Computed values

At the HSE06 hybrid DFT level, a neutral Se vacancy (next to 2 Sn and 1 Ti) in a sheet of TiSnS3Se (36-atom cell) shows a thickness excluding van der Waals radii of 3.155 Å, an average outward breathing displacement of the defect's nearest neighbours of 0.262 Å and a greatest distance moved by any host atom of 0.293 Å.